Simulation summary

We ran HSE06 on Ca4AgPd3Zn2 [C2] and found that its calculated bandgap energy is 0.0 eV.

When 1T-SiTe2 [P-3m1] is calculated with PBEsol+D3(BJ), the calculated bandgap energy is 0.0 eV.